S$_{2}$SnZn [No. 156] by HSE06 hybrid DFT (remark: without LO-TO splitting) => top optical phonon 317 cm⁻¹
C$_{23}$H$_{11}$F$_{5}$Se$_{2}$S$_{2}$ [No. 2] by HSE06+D3(BJ) (remark: without LO-TO splitting) => top optical phonon 3287 cm⁻¹
Al$_{2}$CFe$_{2}$La$_{2}$ [No. 12] by HSE06 hybrid DFT (remark: without LO-TO splitting) => top optical phonon 800 cm⁻¹
LiLa2IrO6 [P21/c] by r2SCAN meta-GGA (remark: without LO-TO splitting) => top optical phonon 687 cm⁻¹
C2BrNO [P-1], at 4.5 GPa by HSE06+D3 (remark: without LO-TO splitting) => top optical phonon 2396 cm⁻¹
KNaO$_{4}$Se [No. 82] by DFT (PBEsol) (remark: without LO-TO splitting) => top optical phonon 841 cm⁻¹
AgKMgTe$_{2}$ [No. 119] by PET-OMat-S (machine-learned potential) (remark: without LO-TO splitting) => top optical phonon 245 cm⁻¹
LaSn$_{2}$Y [No. 123] by HSE06 hybrid DFT (remark: without LO-TO splitting) => top optical phonon 144 cm⁻¹
Mg$_{2}$N$_{4}$SiSn [No. 121], -3% uniaxial strain along [100] by DFT (PBEsol) (remark: without LO-TO splitting) => top optical phonon 780 cm⁻¹
cubic Laves phase Cr$_{2}$Nb, +2.4% uniaxial strain along [110] by PET-OMat-S (machine-learned potential) (remark: without LO-TO splitting) => top optical phonon 385 cm⁻¹
CsLiMgTe$_{2}$ [No. 12] by HSE06 hybrid DFT (remark: without LO-TO splitting) => top optical phonon 327 cm⁻¹
CuBC$_{4}$N$_{4}$ (copper(I) tetracyanoborate) [No. 215], +2.4% biaxial strain in the (111) plane, other dimensions held by r2SCAN+D3(BJ) (remark: without LO-TO splitting) => top optical phonon 2288 cm⁻¹
Ge$_{2}$N$_{8}$SiSn$_{3}$ [No. 160], at 1.5 GPa by DFT (PBEsol) (remark: without LO-TO splitting) => top optical phonon 788 cm⁻¹
At$_{2}$GdH [No. 194] by rVV10 (remark: without LO-TO splitting) => top optical phonon 807 cm⁻¹
rhombohedral perovskite lanthanum gallate, -1% uniaxial strain along [0001] by r2SCAN meta-GGA (remark: without LO-TO splitting) => top optical phonon 723 cm⁻¹
AsGaHgS [No. 160] by PET-MAD-S 1.6 (machine-learned potential) (remark: without LO-TO splitting) => top optical phonon 314 cm⁻¹
Ba$_{2}$BiNbO$_{6}$ [No. 148] by r2SCAN meta-GGA (remark: without LO-TO splitting) => top optical phonon 752 cm⁻¹
Rb2Nb3Cl9 [C2/m] by r2SCAN+rVV10 (remark: without LO-TO splitting) => top optical phonon 358 cm⁻¹
CuPY [No. 189] by PET-OMat-S (machine-learned potential) (remark: without LO-TO splitting) => top optical phonon 326 cm⁻¹
HgMg$_{4}$Te$_{6}$Zn [No. 156], on the lattice of Cd4HgZnTe6 by HSE06 hybrid DFT (remark: without LO-TO splitting) => top optical phonon 270 cm⁻¹
GaSnF5 [C2/c] by r2SCAN meta-GGA (remark: has imaginary modes; without LO-TO splitting) => top optical phonon 582 cm⁻¹
CoO$_{2}$Se$_{2}$Sr$_{2}$Zn [No. 156], -1.5% uniaxial strain along [11-20], other dimensions held by DFT (PBEsol) (remark: not the ground state; doubtful: the k-mesh, or the interpolation on it, may be too coarse; without LO-TO splitting) => top optical phonon 624 cm⁻¹
InGa3P3Sb [P3m1] by PET-OMat-S (machine-learned potential) (remark: without LO-TO splitting) => top optical phonon 348 cm⁻¹
Cs2Pd3Te4 [Fmmm] by r2SCAN+rVV10 (remark: without LO-TO splitting) => top optical phonon 213 cm⁻¹
Al$_{4}$IrPd$_{3}$ [No. 123] by MACE-MPA-0 (machine-learned potential) (remark: without LO-TO splitting) => top optical phonon 347 cm⁻¹
BiTeSe [C2/m] by r2SCAN+rVV10 (remark: without LO-TO splitting) => top optical phonon 188 cm⁻¹
CGe$_{5}$HfSi$_{4}$Sn [No. 146] by MACE-MPA-0 (machine-learned potential) (remark: doubtful: it relaxed to a cell whose proportions differ from the given one's by over 8%; without LO-TO splitting) => top optical phonon 689 cm⁻¹
LiBiO$_{3}$ (lithium bismuthate) [No. 56] by r2SCANh (remark: without LO-TO splitting) => top optical phonon 687 cm⁻¹
Al$_{4}$AsIn$_{3}$P$_{6}$ [No. 160] by PET-OMAD-S (machine-learned potential) (remark: without LO-TO splitting) => top optical phonon 447 cm⁻¹
ordered TiSi$_{0.5}$Sn$_{0.5}$ [No. 119], on the lattice of Ti2AlSn by PET-OMat-S (machine-learned potential) (remark: without LO-TO splitting) => top optical phonon 270 cm⁻¹
C9H5N [P-1], at 1.5 GPa by PET-MAD-S 1.6+D3(BJ) (machine-learned potential) (remark: without LO-TO splitting) => top optical phonon 3221 cm⁻¹
AgCrLiO$_{4}$ [No. 82] by DFT (PBEsol) (remark: without LO-TO splitting) => top optical phonon 878 cm⁻¹